Within DFT (r2SCAN), CuAlGeS₄ [I4̄, No. 82] (remark: signs depend on the cell's orientation) is found to have a piezoelectric charge constant (d14) of 2.5 pC/N, a piezoelectric charge constant (d15) of 0.7 pC/N, a piezoelectric charge constant (d31) of -0.7 pC/N and a piezoelectric charge constant (d36) of 2.8 pC/N. MgInGaO₄ [R3m, No. 160] was studied in DFT (r2SCAN) (remark: signs depend on the cell's orientation), where its piezoelectric charge constant (d15) equals 2.0 pC/N, its piezoelectric charge constant (d22) equals 1.5 pC/N, its piezoelectric charge constant (d31) equals 2.3 pC/N and its piezoelectric charge constant (d33) equals -5.6 pC/N. Within r²SCAN+rVV10 and r²SCAN, Cd₂TeS [P3m1, No. 156] (remark: signs depend on the cell's orientation) is found to have a piezoelectric charge constant (d15) of 12.9 pC/N, a piezoelectric charge constant (d22) of -5.1 pC/N, a piezoelectric charge constant (d31) of 3.3 pC/N and a piezoelectric charge constant (d33) of -7.6 pC/N. Sn2P2Se6 [Pc] was studied in r²SCAN+rVV10 and r²SCAN (remark: signs depend on the cell's orientation), where its piezoelectric charge constant (d31) equals -2.1 pC/N, its piezoelectric charge constant (d32) equals -6.4 pC/N, its piezoelectric charge constant (d33) equals 51.5 pC/N and its piezoelectric charge constant (d35) equals -14.4 pC/N. Within r²SCAN and HSE06, CaYO2(O2) [Cm] (remark: signs depend on the cell's orientation) is found to have a piezoelectric charge constant (d11) of 1.1 pC/N, a piezoelectric charge constant (d12) of -1.6 pC/N, a piezoelectric charge constant (d13) of 0.6 pC/N, a piezoelectric charge constant (d15) of 5.4 pC/N, a piezoelectric charge constant (d24) of 2.0 pC/N and a piezoelectric charge constant (d26) of 2.5 pC/N. Within r²SCAN+rVV10 and r²SCAN, CdBe₄Te₅ [I4̄m2, No. 119] (remark: signs depend on the cell's orientation) is found to have a piezoelectric charge constant (d15) of 1.7 pC/N and a piezoelectric charge constant (d31) of 1.5 pC/N. Within r²SCAN+rVV10 and r²SCAN, Ag2IF·H2O [P21] (remark: signs depend on the cell's orientation) is found to have a piezoelectric charge constant (d14) of -0.9 pC/N, a piezoelectric charge constant (d16) of 2.4 pC/N, a piezoelectric charge constant (d21) of -0.6 pC/N, a piezoelectric charge constant (d22) of 4.0 pC/N, a piezoelectric charge constant (d23) of -0.7 pC/N and a piezoelectric charge constant (d25) of -0.9 pC/N. MgHgSi₂P₄ [I4̄, No. 82] was studied in DFT (r2SCAN) (remark: signs depend on the cell's orientation), where its piezoelectric charge constant (d14) equals 3.6 pC/N, its piezoelectric charge constant (d15) equals 0.9 pC/N, its piezoelectric charge constant (d31) equals 1.4 pC/N and its piezoelectric charge constant (d36) equals 0.1 pC/N. Within r²SCAN+rVV10 and r²SCAN, C4H2N5O6Rb [Pc] (remark: signs depend on the cell's orientation) is found to have a piezoelectric charge constant (d31) of -3.2 pC/N, a piezoelectric charge constant (d32) of 5.5 pC/N, a piezoelectric charge constant (d33) of 0.7 pC/N and a piezoelectric charge constant (d35) of -3.9 pC/N. CaLaAsS [R3m, No. 160] was studied in r²SCAN+rVV10 and r²SCAN (remark: signs depend on the cell's orientation), where its piezoelectric charge constant (d15) equals -0.4 pC/N, its piezoelectric charge constant (d22) equals 0.4 pC/N, its piezoelectric charge constant (d31) equals 1.3 pC/N and its piezoelectric charge constant (d33) equals -1.7 pC/N. Mg₂SnVO₆ [P1, No. 1] was studied in r²SCAN+U and HSE06 (remark: signs depend on the cell's orientation), where its piezoelectric charge constant (d31) equals 0.9 pC/N, its piezoelectric charge constant (d32) equals -0.9 pC/N, its piezoelectric charge constant (d33) equals 2.2 pC/N, its piezoelectric charge constant (d34) equals -1.6 pC/N, its piezoelectric charge constant (d35) equals 6.8 pC/N and its piezoelectric charge constant (d36) equals -4.7 pC/N. Within r²SCAN+rVV10 and r²SCAN, CIPS (CuInP₂S₆) (remark: signs depend on the cell's orientation) is found to have a piezoelectric charge constant (d31) of -0.5 pC/N, a piezoelectric charge constant (d32) of -0.8 pC/N, a piezoelectric charge constant (d33) of 9.3 pC/N and a piezoelectric charge constant (d35) of 7.2 pC/N. TiCoBi [F4̄3m, No. 216] was studied in DFT (r2SCAN) (remark: signs depend on the cell's orientation), where its piezoelectric charge constant (d14) equals -34.1 pC/N. Within r²SCAN+U and HSE06, GaAl₂VO₆ [R3, No. 146] (remark: signs depend on the cell's orientation) is found to have a piezoelectric charge constant (d11) of -2.8 pC/N, a piezoelectric charge constant (d14) of 1.8 pC/N, a piezoelectric charge constant (d15) of 5.7 pC/N, a piezoelectric charge constant (d22) of 0.2 pC/N, a piezoelectric charge constant (d31) of 0.0 pC/N and a piezoelectric charge constant (d33) of 2.3 pC/N. CoIn₂GeO₆ [R3, No. 146] was studied in r²SCAN+U and HSE06 (remark: signs depend on the cell's orientation), where its piezoelectric charge constant (d11) equals -1.0 pC/N, its piezoelectric charge constant (d14) equals 2.4 pC/N, its piezoelectric charge constant (d15) equals -3.7 pC/N, its piezoelectric charge constant (d22) equals 0.0 pC/N, its piezoelectric charge constant (d31) equals 0.0 pC/N and its piezoelectric charge constant (d33) equals -8.6 pC/N. Hf₂(PO₄)₂(SO₄) [Cc, No. 9] was studied in DFT (r2SCAN) (remark: signs depend on the cell's orientation), where its piezoelectric charge constant (d11) equals 0.9 pC/N, its piezoelectric charge constant (d12) equals -0.1 pC/N, its piezoelectric charge constant (d13) equals -0.4 pC/N, its piezoelectric charge constant (d15) equals -0.9 pC/N, its piezoelectric charge constant (d24) equals 1.8 pC/N and its piezoelectric charge constant (d26) equals 1.2 pC/N. Within r²SCAN and HSE06, BaGeIrO₆ [P312, No. 149] (remark: signs depend on the cell's orientation) is found to have a piezoelectric charge constant (d14) of 0.2 pC/N and a piezoelectric charge constant (d22) of 3.0 pC/N. Within DFT (r2SCAN), Cu₂ZnSnS₄ [P4̄2c, No. 112] (remark: signs depend on the cell's orientation) is found to have a piezoelectric charge constant (d14) of 3.6 pC/N and a piezoelectric charge constant (d36) of 4.6 pC/N. Within r²SCAN+U and HSE06, LiCrP2O7 [P21] (remark: signs depend on the cell's orientation) is found to have a piezoelectric charge constant (d14) of 1.7 pC/N, a piezoelectric charge constant (d16) of 1.7 pC/N, a piezoelectric charge constant (d21) of 0.6 pC/N, a piezoelectric charge constant (d22) of 0.9 pC/N, a piezoelectric charge constant (d23) of 2.0 pC/N and a piezoelectric charge constant (d25) of 1.6 pC/N. Within DFT (r2SCAN), GeSi [P-6m2] (remark: signs depend on the cell's orientation) is found to have a piezoelectric charge constant (d22) of 0.5 pC/N. Within DFT (r2SCAN), SrZnOSe [Cmc21] (remark: signs depend on the cell's orientation) is found to have a piezoelectric charge constant (d15) of -14.4 pC/N, a piezoelectric charge constant (d24) of -13.2 pC/N, a piezoelectric charge constant (d31) of 0.8 pC/N, a piezoelectric charge constant (d32) of -3.7 pC/N and a piezoelectric charge constant (d33) of 0.7 pC/N. Within DFT (r2SCAN), MgZnTi₂O₆ [R3, No. 146] (remark: signs depend on the cell's orientation) is found to have a piezoelectric charge constant (d11) of 0.8 pC/N, a piezoelectric charge constant (d14) of -2.4 pC/N, a piezoelectric charge constant (d15) of -4.2 pC/N, a piezoelectric charge constant (d22) of -0.8 pC/N, a piezoelectric charge constant (d31) of -0.6 pC/N and a piezoelectric charge constant (d33) of 0.3 pC/N. Sr₂La₂MgTi₃O₁₂ [P1, No. 1] was studied in DFT (r2SCAN) (remark: signs depend on the cell's orientation), where its piezoelectric charge constant (d31) equals -3.2 pC/N, its piezoelectric charge constant (d32) equals 3.1 pC/N, its piezoelectric charge constant (d33) equals -0.6 pC/N, its piezoelectric charge constant (d34) equals -4.0 pC/N, its piezoelectric charge constant (d35) equals -3.5 pC/N and its piezoelectric charge constant (d36) equals -3.5 pC/N. Within r²SCAN and HSE06, La₃FeGaS₇ [P6₃, No. 173] (remark: signs depend on the cell's orientation) is found to have a piezoelectric charge constant (d14) of 2.4 pC/N, a piezoelectric charge constant (d15) of -3.6 pC/N, a piezoelectric charge constant (d31) of -19.7 pC/N and a piezoelectric charge constant (d33) of 54.8 pC/N.